First-principles data

We ran r2SCAN+rVV10 on C16H24Br2O8 in P-1 and found that its enthalpy of formation is -0.40 eV atom⁻¹.